According to r²SCAN+U, VSiF₆ [R3̄] has a mean on site force constant (V) of 239 N/m, a mean on site force constant (Si) of 625 N/m and a mean on site force constant (F) of 197 N/m.

According to r²SCAN shifted to the HSE06 gap + spin-orbit coupling, BaCaAgBi [F4̄3m] has a refractive index at long wavelengths of 6.67, an electronic permittivity of 44.4, a refractive index at 589 nm of 3.53, an onset of direct absorption at 1 per μm of 0.51 eV, a computed onset above band gap of 0.38 eV and an onset of direct absorption at 10 per μm of 0.51 eV.

According to r²SCAN, Mg3Au8 [C2/m] has an elastic constant (C46) of -1.8 GPa.

According to HSE, p-type transport in Ba₂TbNbO₆ [I4/m] has a Seebeck coefficient at 600 K (doping 1e+18 per cm³) of 836 μV/K, a Seebeck coefficient at 600 K (doping 1e+19 per cm³) of 638 μV/K, a Seebeck coefficient at 600 K (doping 1e+20 per cm³) of 439 μV/K and a Seebeck coefficient at 600 K (doping 1e+21 per cm³) of 241 μV/K.

According to r²SCAN with HSE06 band edges, Li vacancy in Li2Ti6O13 [C2/m] (in the growth that favours it most) has a formation energy with Fermi level at valence band top (charge +2) of -0.41 eV and a formation energy with Fermi level at valence band top (charge -1) of 3.08 eV.

According to r²SCAN, Hf₂MoPt [Fm3̄m] has a lattice constant a of 6.579 Å, a density of 15.12 g/cm³ and a mean distance to the nearest neighbour of 2.849 Å.

According to r²SCAN, cesium hexafluoroosmate(V) [R3̄m] has a nearest neighbours (Os–F) of 1.89 Å and a nearest neighbours (Cs–F) of 3.11 Å.

According to HSE, Zn₃Ga₂Se₆ [R3] has a net moment of 0.00 μB/atom.

At the r²SCAN level, magnesium sulphide [R3m] shows an electron density of states mass of 0.28 m_e, an effective density of conduction states at 300 K of 3.7e+18 per cm³, a distance to the next conduction band of 0.84 eV, a hole mass of 1.5 m_e, a hole density of states mass of 2.1 m_e and an effective density of valence states at 300 K of 7.4e+19 per cm³.

At the PET-OMAD-S (machine-learned potential) level, Nb₅MoSn₂ [P4̄m2] shows a bulk modulus of 164 GPa.

At the r²SCAN level, Zr₄ZnGa [P4/mcc] shows a nearest neighbours (Ga–Ga) of 2.60 Å, a nearest neighbours (Zn–Zn) of 2.60 Å and a nearest neighbours (Zr–Ga) of 2.89 Å.

According to r²SCAN with HSE06's shift, amorphous H37Si37N26 at 2.243 g/cm³ (remark: a learned potential made the glass; this method failed a lab check: refractive index) has a refractive index at 633 nm of 2.206.

At the r²SCAN+rVV10 level, 69.9HfO₂-20.5La₂O₃-9.6SrO glass (mol%) (remark: a learned potential made the glass; this method failed its lab check; its conductivities tend to be low) shows a Allen-Feldman thermal conductivity (100 K) of 0.401 W/(m K), a Allen-Feldman thermal conductivity (150 K) of 0.534 W/(m K), a Allen-Feldman thermal conductivity (200 K) of 0.629 W/(m K), a Allen-Feldman thermal conductivity (250 K) of 0.694 W/(m K), a Allen-Feldman thermal conductivity (400 K) of 0.795 W/(m K) and a Allen-Feldman thermal conductivity (500 K) of 0.824 W/(m K).

At the r²SCAN level, V2AuC [R-3m] shows an electrons per atom (filled shells, V 3d) of 3.9, a band centre from the Fermi level (filled shells, V 3d) of -2.56 eV, an electrons per atom (filled shells, Au 5d) of 9.6, a band centre from the Fermi level (filled shells, Au 5d) of -4.85 eV, an electrons per atom (filled shells, C 2p) of 3.3 and a band centre from the Fermi level (filled shells, C 2p) of -4.63 eV.

At the r²SCAN level, BaLaY₃Si₃O₁₃ [P6₃] shows a density of 5.01 g/cm³, an energy above competing phases of 20 meV/atom and a cohesive energy of 6.83 eV/atom.

According to r²SCAN+rVV10, CsLuZnTe₂Se [Cmcm] has an energy above hull of 9 meV/atom, a cohesive energy of 3.83 eV/atom, a density of 6.10 g/cm³ and a formation energy with spin-orbit coupling of -1.366 eV/atom.

At the HSE level, the Ge(Y)–Hᵢ center in cubic yttrium(III) oxide [Ia3̄] shows a metastable transition level above valence band (-1/-2) of 3.52 eV, a metastable transition level below conduction band (-1/-2) of 2.14 eV, a metastable transition level above valence band (-2/-3) of 5.52 eV and a metastable transition level below conduction band (-2/-3) of 0.14 eV.

At the HSE level, Sr2OS [R-3m] shows a computed smallest direct gap of 3.966 eV.

At the r²SCAN+rVV10 with HSE06 band edges level, Cr(110) on top of orthorhombic perovskite-type NaTaO₃(120) shows an electron barrier of 0.0260 eV.

At the r²SCAN+rVV10 with HSE06 band edges level, the cubic KBr(100)/cubic BaSnO₃(100) heterojunction shows a valence offset (film less substrate) of -0.292 eV and a conduction offset (film less substrate) of 2.64 eV.

At the r²SCAN level, the (001) surface of Zr2ZnN [Cmcm] shows a work function of 3.44 eV.

At the r²SCAN level, CaIrZnAl [Cmc21] shows a states at the Fermi level of 0.51 per eV per atom.

According to r²SCAN+rVV10, KYGeSe₄ [P2₁] has an electron mass (along b) of 0.48 m_e, an electron mass (at 3° from a) of 2.5 m_e and an electron mass (at 3° from the normal to the ab plane) of 26 m_e.

According to GGA-PBEsol, Ga₂CrN₃ [C2/m] has a shear modulus (Hill average) of 150.4 GPa, a Young's modulus (Hill average) of 374.8 GPa, a highest zone-centre vibration of the computed cell of 638.4 cm⁻¹, a largest spin moment on one atom of 2.442 μB, a Poisson's ratio (Hill average) of 0.246 and a longitudinal speed of sound in a polycrystal of 7.963 km/s.

According to r²SCAN, CdPbAs₂ [P4̄m2] (on the lattice of CdSnAs2) has a mean distance to the nearest neighbour of 2.619 Å and a mean distance from the Pb site to its 4 nearest neighbours of 2.688 Å.

According to r²SCAN, MgZn3Se3Te [Amm2] (+3% biaxial strain in the (001) plane, other dimensions held) has a lowest optical phonon at the zone centre (negative if imaginary) of 54.75 cm⁻¹, a mean electronic relative permittivity of 6.223 and a long-wavelength refractive index (mean over directions) of 2.495.

According to r²SCAN+rVV10, La₄RhPS₂ [P2/m] has an electrons per atom (filled shells, P 3p) of 3.8, a band centre from the Fermi level (filled shells, P 3p) of -2.50 eV, an electrons per atom (filled shells, S 3p) of 4.6 and a band centre from the Fermi level (filled shells, S 3p) of -4.31 eV.

At the r²SCAN level, Mg₄Rh₂AgAu [R3̄m] shows a mean Bader basin volume (Mg) of 5.4 Å³, a mean Bader basin volume (Rh) of 26.6 Å³, a mean Bader basin volume (Ag) of 24.5 Å³ and a mean Bader basin volume (Au) of 28.0 Å³.

According to r²SCAN+rVV10, F-43m CdTe(111)B on R-3m Bi2Te3(0001) has a work of separation of 0.40 J/m² and a shortest distance across of 3.16 Å.

According to HSE, Y₂CuAuSi₂ [P6̄m2] has a computed band gap of 0.00 eV.

According to r²SCAN, Zn₂TiON₂ [Cmc2₁] has a static permittivity of 12.5.

According to r²SCAN with HSE06 band edges, an Oᵢ center in AgI₃O₈ [Pnc2] has a transition level above valence band (-1/-2) of 1.56 eV and a transition level below conduction band (-1/-2) of 2.17 eV.